First-principles data

When the BP(111)B (F-43m)/UN2(111) (Fm-3m) heterojunction is calculated with r²SCAN+rVV10 with HSE06 band edges, the valence-band offset (BP minus UN2) is 0.11 eV and the conduction-band offset (BP minus UN2) is 0.72 eV. When tetragonal Zr3VFe4 (space group #123) is calculated with DFT-r2SCAN, the shortest V–Fe distance is 2.61 angstrom and the shortest Zr–Fe distance is 2.74 angstrom. When monoclinic CoNb8Si2Te8 (space group #5) (double counting: fixed, bands: pbesol, kelvin: 600) is calculated with PBEsol+DMFT at 600 K with a fixed double counting, paramagnetic, the charge gap of the paramagnetic DMFT solution is 0.0 eV, the largest long-lived local moment along one axis in paramagnetic DMFT is 1.65 Bohr magnetons and the largest DMFT instantaneous on-site magnetic moment (z component) is 1.83 Bohr magnetons. When tetragonal TlCuMnS2 (space group #119) is calculated with DFT-HSE06, the computed band-gap energy is 2.11 eV. When the BaAu2P4(111) (Fddd)/Sb2S3(100) (Pnma) heterojunction is calculated with r²SCAN+rVV10 with HSE06 band edges, the valence-band offset (BaAu2P4 minus Sb2S3) is 1.04 eV and the conduction-band offset (BaAu2P4 minus Sb2S3) is 0.0235 eV. We ran SevenNet-0+D3(BJ) (machine-learned potential) on monoclinic Sr5N2S2 (space group #12) and found that its modulus of rigidity (Hill average) is 20.06 GPa, its Young's modulus E in the Hill approximation is 51.92 GPa, its polycrystalline Poisson's ratio ν (Hill average) is 0.294, its longitudinal sound speed in the polycrystalline material is 4.172 km/s, its polycrystalline shear wave velocity is 2.254 km/s and its elastic-constant Debye temperature TD is 256.9 K. We ran DFT-HSE06 on scheelite-type LiYMo2O8 (space group #82) and found that its computed band-gap energy is 4.62 eV. We ran DFT-r2SCAN on tetragonal WPd4 (space group #87) and found that its ΔEf is -0.07 eV per atom.